First-principles data

[r2SCAN] Ga2S3TeZn (space group P1): field gradient Vzz (Zn) = -1.20 ×10²¹ V/m², field gradient's asymmetry (Zn) = 0.82, quadrupole coupling size (Zn) = 3.54 MHz, highest NQR line (Zn) = 0.964 MHz, field gradient Vzz (Te) = -30.6 ×10²¹ V/m², field gradient's asymmetry (Te) = 0.57
[r2SCAN+rVV10] CaPaTe4Tl2 (space group P2/m): field gradient Vzz (Ca) = 0.45 ×10²¹ V/m², field gradient's asymmetry (Ca) = 0.55, quadrupole coupling size (Ca) = 0.444 MHz, highest NQR line (Ca) = 0.092 MHz
[r2SCAN+U] AlCa3FeO12Si3 (space group Ia-3): field gradient Vzz (Al) = 0.79 ×10²¹ V/m², field gradient's asymmetry (Al) = 0.00, quadrupole coupling size (Al) = 2.82 MHz, highest NQR line (Al) = 0.845 MHz, field gradient Vzz (Si) = -1.47 ×10²¹ V/m², field gradient's asymmetry (Si) = 0.90
[r2SCAN] Sn6Ta6Zr (space group P6/mmm): field gradient Vzz (Zr) = -3.76 ×10²¹ V/m², field gradient's asymmetry (Zr) = 0.00, quadrupole coupling size (Zr) = 16.0 MHz, highest NQR line (Zr) = 4.80 MHz, field gradient Vzz (Ta) = -35.2 ×10²¹ V/m², field gradient's asymmetry (Ta) = 0.81
[r2SCAN] Ba2CeO6Pt (space group Fm-3m): field gradient Vzz (Ba) = 0.00 ×10²¹ V/m², field gradient Vzz (Ce) = 0.00 ×10²¹ V/m², field gradient Vzz (Pt) = 0.00 ×10²¹ V/m², field gradient Vzz (O) = 9.75 ×10²¹ V/m², field gradient's asymmetry (O) = 0.00, quadrupole coupling size (O) = 6.03 MHz
[r2SCAN] HfSb2Ti3 (space group I4mm): field gradient Vzz (Hf) = -18.3 ×10²¹ V/m², field gradient's asymmetry (Hf) = 0.00, quadrupole coupling size (Hf) = 1487 MHz, highest NQR line (Hf) = 319 MHz
[r2SCAN] BiO5Ra2Rb (space group Immm): field gradient Vzz (Bi) = 32.3 ×10²¹ V/m², field gradient's asymmetry (Bi) = 0.47, quadrupole coupling size (Bi) = 330 MHz, highest NQR line (Bi) = 54.0 MHz
[r2SCAN] HfIn5Rh6 (space group Cmmm): field gradient Vzz (Hf) = -1.55 ×10²¹ V/m², field gradient's asymmetry (Hf) = 0.35, quadrupole coupling size (Hf) = 127 MHz, highest NQR line (Hf) = 26.8 MHz
[r2SCAN+rVV10] SrCeAs2 (space group P63/mmc): field gradient Vzz (Sr) = -3.31 ×10²¹ V/m², field gradient's asymmetry (Sr) = 0.00, quadrupole coupling size (Sr) = 24.4 MHz, highest NQR line (Sr) = 4.07 MHz, field gradient Vzz (As) = 2.79 ×10²¹ V/m², field gradient's asymmetry (As) = 0.00
[r2SCAN] pyrite-type RuS2 (space group Pa-3): field gradient Vzz (Ru) = -4.58 ×10²¹ V/m², field gradient's asymmetry (Ru) = 0.00, quadrupole coupling size (Ru) = 51.0 MHz, highest NQR line (Ru) = 15.3 MHz, field gradient Vzz (S) = 15.6 ×10²¹ V/m², field gradient's asymmetry (S) = 0.00
[r2SCAN] AgGa2Zr2 (space group C2/m): field gradient Vzz (Ag) = -4.36 ×10²¹ V/m², field gradient's asymmetry (Ag) = 0.94
[r2SCAN+rVV10] CdPb5Te6 (space group C2/m): field gradient Vzz (Cd) = 1.10 ×10²¹ V/m², field gradient's asymmetry (Cd) = 0.05
[r2SCAN] YScZn2Sn2 (space group P63/mmc): field gradient Vzz (Y) = 0.56 ×10²¹ V/m², field gradient's asymmetry (Y) = 0.00, field gradient Vzz (Sc) = -0.38 ×10²¹ V/m², field gradient's asymmetry (Sc) = 0.00, quadrupole coupling size (Sc) = 2.04 MHz, highest NQR line (Sc) = 0.438 MHz
[r2SCAN] Fe2Pt9Zn (space group P4/mmm): field gradient Vzz (Fe) = -1.06 ×10²¹ V/m², field gradient's asymmetry (Fe) = 0.12, field gradient Vzz (Zn) = 0.49 ×10²¹ V/m², field gradient's asymmetry (Zn) = 0.13, quadrupole coupling size (Zn) = 1.45 MHz, highest NQR line (Zn) = 0.432 MHz
[r2SCAN] InMg2 (space group Pnma): field gradient Vzz (In) = 4.88 ×10²¹ V/m², field gradient's asymmetry (In) = 0.46, quadrupole coupling size (In) = 91.0 MHz, highest NQR line (In) = 14.9 MHz
[r2SCAN] N5Nb4 (space group I4/m): field gradient Vzz (Nb) = 1.77 ×10²¹ V/m², field gradient's asymmetry (Nb) = 0.79, quadrupole coupling size (Nb) = 13.7 MHz, highest NQR line (Nb) = 2.16 MHz
[r2SCAN] AgCaFeP (space group P4/nmm): field gradient Vzz (Ca) = -1.81 ×10²¹ V/m², field gradient's asymmetry (Ca) = 0.04, quadrupole coupling size (Ca) = 1.78 MHz, highest NQR line (Ca) = 0.382 MHz, field gradient Vzz (Fe) = 0.96 ×10²¹ V/m², field gradient's asymmetry (Fe) = 0.28
[r2SCAN] AuNbRhRu (space group Pmmm): field gradient Vzz (Nb) = -1.16 ×10²¹ V/m², field gradient's asymmetry (Nb) = 0.71, quadrupole coupling size (Nb) = 8.94 MHz, highest NQR line (Nb) = 1.43 MHz, field gradient Vzz (Ru) = -4.29 ×10²¹ V/m², field gradient's asymmetry (Ru) = 0.62
[r2SCAN] In3Na3O8Ru (space group R-3m): field gradient Vzz (Na) = -0.69 ×10²¹ V/m², field gradient's asymmetry (Na) = 0.13, quadrupole coupling size (Na) = 1.74 MHz, highest NQR line (Na) = 0.872 MHz, field gradient Vzz (In) = 9.46 ×10²¹ V/m², field gradient's asymmetry (In) = 0.19
[r2SCAN+rVV10] K2SnAsH (space group P21/m): field gradient Vzz (Sn) = -18.3 ×10²¹ V/m², field gradient's asymmetry (Sn) = 0.18, field gradient Vzz (As) = -20.6 ×10²¹ V/m², field gradient's asymmetry (As) = 0.36, quadrupole coupling size (As) = 155 MHz, highest NQR line (As) = 79.2 MHz
[r2SCAN] LiN2V (space group Pna2_1): field gradient Vzz (Li) = -0.05 ×10²¹ V/m², field gradient's asymmetry (Li) = 0.63, quadrupole coupling size (Li) = 0.049 MHz, highest NQR line (Li) = 0.026 MHz, field gradient Vzz (V) = -1.85 ×10²¹ V/m², field gradient's asymmetry (V) = 0.85
[r2SCAN] Cu4Ni2Sr (space group I4/mmm): field gradient Vzz (Sr) = -1.06 ×10²¹ V/m², field gradient's asymmetry (Sr) = 0.00, quadrupole coupling size (Sr) = 7.85 MHz, highest NQR line (Sr) = 1.31 MHz, field gradient Vzz (Ni) = 0.01 ×10²¹ V/m², field gradient Vzz (Cu) = 4.81 ×10²¹ V/m²
[r2SCAN] Au2CLa8Ru (space group P-1): field gradient Vzz (Ru) = -5.50 ×10²¹ V/m², field gradient's asymmetry (Ru) = 0.25, quadrupole coupling size (Ru) = 61.2 MHz, highest NQR line (Ru) = 18.1 MHz, field gradient Vzz (C) = 0.28 ×10²¹ V/m², field gradient's asymmetry (C) = 0.71
[r2SCAN+rVV10] AuBi6Pt (space group R-3): field gradient Vzz (Bi) = -18.8 ×10²¹ V/m², field gradient's asymmetry (Bi) = 0.69, quadrupole coupling size (Bi) = 192 MHz, highest NQR line (Bi) = 30.6 MHz
[r2SCAN] Cu9LaSc2 (space group P6_3/mmc): field gradient Vzz (La) = 8.03 ×10²¹ V/m², field gradient's asymmetry (La) = 0.00, quadrupole coupling size (La) = 40.0 MHz, highest NQR line (La) = 8.58 MHz
[r2SCAN] Al4Cu3Y2Zn (space group P-4m2): field gradient Vzz (Y) = 3.68 ×10²¹ V/m², field gradient's asymmetry (Y) = 0.22, field gradient Vzz (Zn) = -2.47 ×10²¹ V/m², field gradient's asymmetry (Zn) = 0.00, quadrupole coupling size (Zn) = 7.27 MHz, highest NQR line (Zn) = 2.18 MHz
[r2SCAN] AgCa3Ni (space group P2_1/m): field gradient Vzz (Ni) = 1.27 ×10²¹ V/m², field gradient's asymmetry (Ni) = 0.36, quadrupole coupling size (Ni) = 4.99 MHz, highest NQR line (Ni) = 2.55 MHz, field gradient Vzz (Ag) = -3.48 ×10²¹ V/m², field gradient's asymmetry (Ag) = 0.37
[r2SCAN] KAcCr2O8 (space group P-3m1): field gradient Vzz (K) = -1.49 ×10²¹ V/m², field gradient's asymmetry (K) = 0.00, quadrupole coupling size (K) = 2.17 MHz, highest NQR line (K) = 1.09 MHz, field gradient Vzz (Cr) = -0.95 ×10²¹ V/m², field gradient's asymmetry (Cr) = 0.00
[r2SCAN] Ag4Mg5Zn (space group P4/mmm): field gradient Vzz (Zn) = -0.69 ×10²¹ V/m², field gradient's asymmetry (Zn) = 0.00, quadrupole coupling size (Zn) = 2.04 MHz, highest NQR line (Zn) = 0.613 MHz
[r2SCAN] MnGaB (space group Cmmm): field gradient Vzz (Mn) = 2.84 ×10²¹ V/m², field gradient's asymmetry (Mn) = 0.58, quadrupole coupling size (Mn) = 22.6 MHz, highest NQR line (Mn) = 6.42 MHz, field gradient Vzz (Ga) = -5.97 ×10²¹ V/m², field gradient's asymmetry (Ga) = 0.11
[r2SCAN] Ga2Y (space group Imma): field gradient Vzz (Y) = 0.49 ×10²¹ V/m², field gradient's asymmetry (Y) = 0.91, field gradient Vzz (Ga) = 4.79 ×10²¹ V/m², field gradient's asymmetry (Ga) = 0.03, quadrupole coupling size (Ga) = 19.8 MHz, highest NQR line (Ga) = 9.90 MHz
[r2SCAN] MoVZn4 (space group F-43m): field gradient Vzz (V) = 0.00 ×10²¹ V/m², field gradient Vzz (Mo) = 0.00 ×10²¹ V/m², field gradient Vzz (Zn) = 2.15 ×10²¹ V/m², field gradient's asymmetry (Zn) = 0.00, quadrupole coupling size (Zn) = 6.33 MHz, highest NQR line (Zn) = 1.90 MHz